DFT results

Co5Ru2Ge2Si2 (P3m1) by MACE-MPA-0 (machine-learned potential) => cell volume 141.2 Å³, number of atoms in the cell 11
TiAsTe4 (P2/m) by r2SCAN+D3(BJ) => cell volume 169.6 Å³, number of atoms in the cell 6
TcReO6 (Fm-3m) by r²SCAN => cell volume (Z = 4) 418.6 Å³
Ga3CuP2Se2 (P-4m2) by MS1 => cell volume 169.4 Å³, number of atoms in the cell 8